- tetragonal AgCuInGaTe$_{4}$ (I$\bar{4}$), magnesium on the gallium site: r2SCAN+rVV10 with HSE06 band edges trap level E$_{t}$ − E$_{v}$ (0/−1) 0.03 eV, trap depth E$_{c}$ − E$_{t}$ (0/−1) 1.08 eV
- diamond cubic Si (Fd-3m), Pt on Si's site next to interstitial Li: hybrid DFT (HSE06) (remark: at or just beyond a band edge in HSE06) trap level E$_{t}$ − E$_{v}$ (+2/+1) 0.01 eV, trap depth E$_{c}$ − E$_{t}$ (+2/+1) 1.13 eV
- α-Al2O3 (R-3c), La on Al's site next to a vacancy of O: hybrid DFT (HSE06) trap level E$_{t}$ − E$_{v}$ (+2/+1) 4.21 eV, trap depth E$_{c}$ − E$_{t}$ (+2/+1) 3.90 eV, trap level E$_{t}$ − E$_{v}$ (+1/0) 4.69 eV, trap depth E$_{c}$ − E$_{t}$ (+1/0) 3.42 eV, trap level E$_{t}$ − E$_{v}$ (0/−1) 6.98 eV, trap depth E$_{c}$ − E$_{t}$ (0/−1) 1.13 eV
- wurtzite AlAs, aluminum vacancy: hybrid DFT (HSE06) trap level E$_{t}$ − E$_{v}$ (−2/−3) 1.41 eV, trap depth E$_{c}$ − E$_{t}$ (−2/−3) 0.99 eV
- cubic La$_{2}$Zr$_{2}$O$_{7}$ (Fd$\bar{3}$m), zirconium self-interstitial: DD-RSH-CAM trap level E$_{t}$ − E$_{v}$ (+4/+3) 4.70 eV, trap depth E$_{c}$ − E$_{t}$ (+4/+3) 2.03 eV, trap level E$_{t}$ − E$_{v}$ (+3/+2) 4.76 eV, trap depth E$_{c}$ − E$_{t}$ (+3/+2) 1.97 eV, trap level E$_{t}$ − E$_{v}$ (+2/−2) 5.39 eV, trap depth E$_{c}$ − E$_{t}$ (+2/−2) 1.33 eV
- AgInSeS (Cc), S vacancy: r2SCAN+rVV10 with HSE06 band edges trap level E$_{t}$ − E$_{v}$ (+2/0) 0.18 eV, trap depth E$_{c}$ − E$_{t}$ (+2/0) 1.04 eV
- BaPbF6 (R-3), S on F's site: hybrid DFT (HSE06) (remark: further charges may be stable) trap level E$_{t}$ − E$_{v}$ (+3/+2) 2.81 eV, trap depth E$_{c}$ − E$_{t}$ (+3/+2) 2.55 eV, trap level E$_{t}$ − E$_{v}$ (+2/+1) 3.17 eV, trap depth E$_{c}$ − E$_{t}$ (+2/+1) 2.19 eV, trap level E$_{t}$ − E$_{v}$ (+1/0) 3.64 eV, trap depth E$_{c}$ − E$_{t}$ (+1/0) 1.73 eV
- AgMgVO4 (Pnma), Mg on Ag's site: r2SCAN with HSE06 band edges (remark: further charges may be stable) trap level E$_{t}$ − E$_{v}$ (+1/0) 3.00 eV
- rhombohedral Na$_{4}$CdU$_{3}$N$_{8}$ (R$\bar{3}$m), nitrogen vacancy, Wyckoff site 18h, x = 0.15, y = 0.85, z = 0.1: hybrid DFT (HSE06) trap level E$_{t}$ − E$_{v}$ (+3/+2) 0.51 eV, trap depth E$_{c}$ − E$_{t}$ (+3/+2) 1.77 eV, trap level E$_{t}$ − E$_{v}$ (+2/+1) 1.08 eV, trap depth E$_{c}$ − E$_{t}$ (+2/+1) 1.19 eV, trap level E$_{t}$ − E$_{v}$ (+1/0) 1.17 eV, trap depth E$_{c}$ − E$_{t}$ (+1/0) 1.10 eV
- Ca2TiO4 (Pnma), Ti on Ca's site, site 4a at 0 0 0: hybrid DFT (HSE06) trap level E$_{t}$ − E$_{v}$ (+2/+1) 2.74 eV, trap depth E$_{c}$ − E$_{t}$ (+2/+1) 3.09 eV, trap level E$_{t}$ − E$_{v}$ (+1/0) 4.60 eV, trap depth E$_{c}$ − E$_{t}$ (+1/0) 1.23 eV
- orthorhombic BiScO$_{4}$ (Cmmm), interstitial hydrogen: r2SCAN with HSE06 band edges trap level E$_{t}$ − E$_{v}$ (+1/0) 1.74 eV, trap depth E$_{c}$ − E$_{t}$ (+1/0) 0.01 eV
- bixbyite In$_{2}$O$_{3}$, pair made of magnesium on the indium site and aluminum on the indium site: hybrid DFT (HSE06) (remark: the host may rearrange around Al_In–Mg_In(+1)) trap level E$_{t}$ − E$_{v}$ (+1/0) 0.46 eV, trap depth E$_{c}$ − E$_{t}$ (+1/0) 2.14 eV
- tetragonal La$_{4}$Si$_{2}$O$_{7}$S$_{3}$ (I4$_{1}$/amd), sulfur on the oxygen site, Wyck. 8e, frac. coords [0, 0.25, 0.14]: r2SCAN with HSE06 band edges trap level E$_{t}$ − E$_{v}$ (0/−2) 3.63 eV, trap depth E$_{c}$ − E$_{t}$ (0/−2) 0.11 eV
- triclinic Cu$_{2}$ZnSnSeS$_{3}$ (P1), interstitial hydrogen: r2SCAN with HSE06 band edges trap level E$_{t}$ − E$_{v}$ (+1/−1) 0.98 eV, trap depth E$_{c}$ − E$_{t}$ (+1/−1) 0.18 eV
- cubic ordered Ga$_{0.25}$Al$_{0.75}$P (P$\bar{4}$3m), phosphorus on the aluminum site: hybrid DFT (HSE06) trap level E$_{t}$ − E$_{v}$ (+2/+1) 1.36 eV, trap depth E$_{c}$ − E$_{t}$ (+2/+1) 0.96 eV, trap level E$_{t}$ − E$_{v}$ (+1/0) 1.51 eV, trap depth E$_{c}$ − E$_{t}$ (+1/0) 0.80 eV
- monoclinic ZrO2 (P21/c), Cu on Zr's site: r2SCAN with HSE06 band edges trap level E$_{t}$ − E$_{v}$ (+2/+1) 0.73 eV, trap depth E$_{c}$ − E$_{t}$ (+2/+1) 4.48 eV, trap level E$_{t}$ − E$_{v}$ (+1/−1) 0.96 eV, trap depth E$_{c}$ − E$_{t}$ (+1/−1) 4.25 eV
- rutile GeO$_{2}$ (P4$_{2}$/mnm), pair made of a germanium vacancy and silicon on the germanium site: PBE0 (remark: Si_Ge–v_Ge can rearrange into a lower defect) trap level E$_{t}$ − E$_{v}$ (−2/−3) 2.10 eV
- triclinic Sr$_{2}$BiV$_{3}$O$_{11}$ (P$\bar{1}$), interstitial hydrogen: hybrid DFT (HSE06) trap level E$_{t}$ − E$_{v}$ (+1/0) 2.47 eV, trap depth E$_{c}$ − E$_{t}$ (+1/0) 1.58 eV
- tetragonal TbSF (P4/nmm), terbium self-interstitial: hybrid DFT (HSE06) (remark: further charges may be stable; 4f levels left out) trap level E$_{t}$ − E$_{v}$ (+3/+2) 1.96 eV, trap depth E$_{c}$ − E$_{t}$ (+3/+2) 0.21 eV, trap level E$_{t}$ − E$_{v}$ (+2/+1) 2.08 eV, trap depth E$_{c}$ − E$_{t}$ (+2/+1) 0.09 eV, trap level E$_{t}$ − E$_{v}$ (+1/0) 2.15 eV, trap depth E$_{c}$ − E$_{t}$ (+1/0) 0.02 eV
- HfZrO4 (Pc), Sc on Hf's site next to Y on Zr's site, an ordered alloy: hybrid DFT (HSE06) trap level E$_{t}$ − E$_{v}$ (0/−2) 1.06 eV, trap depth E$_{c}$ − E$_{t}$ (0/−2) 4.52 eV
- triclinic SrZr(PO$_{4}$)$_{2}$ (P$\bar{1}$), zirconium self-interstitial: DD-RSH-CAM trap level E$_{t}$ − E$_{v}$ (+4/+3) 4.45 eV, trap depth E$_{c}$ − E$_{t}$ (+4/+3) 3.97 eV, trap level E$_{t}$ − E$_{v}$ (−1/−2) 7.82 eV, trap depth E$_{c}$ − E$_{t}$ (−1/−2) 0.60 eV
- trigonal Ca$_{2}$MgO$_{3}$ (P$\bar{3}$m1), lithium on the magnesium site: DD-RSH-CAM (remark: further charges may be stable) trap level E$_{t}$ − E$_{v}$ (+1/0) 1.33 eV, trap depth E$_{c}$ − E$_{t}$ (+1/0) 6.21 eV, trap level E$_{t}$ − E$_{v}$ (0/−1) 1.83 eV, trap depth E$_{c}$ − E$_{t}$ (0/−1) 5.71 eV
- GaAl2Sb3 (Cc), Sb on Ga's site: hybrid DFT (HSE06) (remark: further charges may be stable) trap level E$_{t}$ − E$_{v}$ (+2/+1) 0.54 eV, trap depth E$_{c}$ − E$_{t}$ (+2/+1) 1.05 eV, trap level E$_{t}$ − E$_{v}$ (+1/0) 0.87 eV, trap depth E$_{c}$ − E$_{t}$ (+1/0) 0.71 eV
- monoclinic HfO$_{2}$, pair made of a hafnium vacancy and zirconium on the hafnium site: hybrid DFT (HSE06) (remark: the host may rearrange around Zr_Hf–v_Hf(0); the host may rearrange around Zr_Hf–v_Hf(-1)) trap level E$_{t}$ − E$_{v}$ (0/−1) 1.93 eV, trap depth E$_{c}$ − E$_{t}$ (0/−1) 3.76 eV